Simulation summary

Compound	Space group	Functional	Result
trigonal GaIn2PSb2	P3m1, No. 156	DFT-PBEsol	unit cell volume (Z = 2) 353.0 Å³
monoclinic AuPdPr	C2/m, No. 12	DFT-r2SCAN	conventional cell volume (12 atoms) 267.5 Å³